Simulation summary

| Formula | Space group | Theory | Result |
|---|---|---|---|
| Mn2Sc2S5 | P2_1 | r2SCAN+rVV10 | formation energy -1.67 eV per atom |
| Hf2TaC3 | Pnma | r2SCAN | states at Fermi level with spin-orbit coupling 0.22 per eV per atom; cohesive energy with spin-orbit coupling 8.05 eV/atom |